DFT results

[TM] zinc blende gallium(III) nitride (space group F-43m), under uniaxial strain of +1.5% in the [111] direction: energy relative to the unstrained cell = 3.020 meV/atom, uniaxial stress, positive in tension = 4.938 GPa
[PET-OMAD-S (machine-learned potential)] Al7InN2P6 (space group Pmm2), uniaxial strain ∥ [010]: +2.4%, transverse dimensions constant: energy relative to the unstrained cell = 5.749 meV/atom, uniaxial stress, positive in tension = 4.166 GPa
[Stillinger-Weber (force field)] Cd2ZnSe3 (space group P3m1), under uniaxial strain of -1% in the [0001] direction: energy relative to the unstrained cell = 0.670 meV/atom, uniaxial stress, positive in tension = -0.830 GPa
[PET-OMAD-S+D3(BJ) (machine-learned potential)] Mg2SO (space group Cmmm), +5.4% shear strain between [010] and [100]: energy relative to the unstrained cell = 0.956 meV/atom, shear stress = 0.511 GPa
[DFT-LDA] alpha-lithium antimonide, +3.6% biaxial strain parallel to (0001): energy relative to the unstrained cell = 13.75 meV/atom, mean in-plane stress, positive in tension = 3.079 GPa
[DFT (PBEsol)] NaBC (space group P63/mmc), -1.5% biaxial strain in the (0001) plane: energy relative to the unstrained cell = 8.018 meV/atom, mean in-plane stress, positive in tension = -9.187 GPa